DFT results

compound; space group; theory; result
Fe5SiB2; I4/mcm; DFT-r2SCAN; "stabilisation energy of spiral magnetic order with respect to the lowest-energy collinear order 0.0 meV per magnetic atom; spin-spiral turn angle between the closest neighbors that turn, measured from collinear alignment 0.00 degrees; spin-spiral twist rate q 0 ° per nm"
Ti2Mn4Al3; I4/mmm; DFT-r2SCAN; "stabilisation energy of spiral magnetic order with respect to the lowest-energy collinear order 0.0 meV per magnetic atom; spin-spiral twist rate q 0 ° per nm; spin-spiral turn angle between the closest neighbors that turn, measured from collinear alignment 0.00 degrees; fraction of the spin-twist energy cost canceled by competing exchange interactions 0.00 %"